{"formula": "Ti5Fe3", "sg": "Cmmm", "xc": "DFT-LDA", "unit-cell volume (Z = 2) [Å³]": 204.7, "volume per atom [Å³]": 12.79}
{"formula": "tetragonal Ru5 Si4 Ta1", "sg": "#123", "xc": "GGA-PBEsol", "unit-cell volume (10 atoms) [Å³]": 129.1, "volume per atom [Å³]": 12.91}
{"formula": "tetragonal Ni2 Sb2 Sm1", "sg": "#139", "xc": "SevenNet-0 (machine-learned potential)", "remark": "not the ground state", "unit-cell volume (10 atoms) [Å³]": 200.7}
{"formula": "tetragonal Be4 Hg1 Te5", "sg": "#119", "xc": "PET-OMat-S+D3(BJ) (machine-learned potential)", "unit-cell volume (20 atoms) [Å³]": 481.5}
{"formula": "orthorhombic Ta3 Zn1", "sg": "#25", "xc": "vdW-DF-cx", "unit-cell volume [Å³]": 68.09, "number of atoms in the cell": 4, "volume per atom [Å³]": 17.02}
{"formula": "YCuSi", "sg": "P63/mmc", "xc": "OFR2", "unit-cell volume (6 atoms) [Å³]": 109.6}
{"formula": "tetragonal Cu1 Pt3", "sg": "#123", "xc": "PET-OMat-S (machine-learned potential)", "unit-cell volume (Z = 1) [Å³]": 58.76}
{"formula": "MnNi4", "sg": "Cmmm", "xc": "revTPSS", "unit-cell volume [Å³]": 215.2, "number of formula units Z": 4}
{"formula": "tetragonal Ag2 Cu1 Mo2", "sg": "#107", "xc": "optB88-vdW", "unit-cell volume [Å³]": 155.3, "number of formula units Z": 2}
{"formula": "YPdAuZn5", "sg": "C2/m", "xc": "GGA-PBEsol", "unit-cell volume (Z = 4) [Å³]": 538.9, "volume per atom [Å³]": 16.84}
{"formula": "Mn23FeO32", "sg": "P-1", "xc": "r2SCAN+U", "unit-cell volume (56 atoms) [Å³]": 632.2}
{"formula": "ScInSi2O7", "sg": "C2", "xc": "GGA-PBE", "unit-cell volume [Å³]": 267.0, "number of atoms in the cell": 22}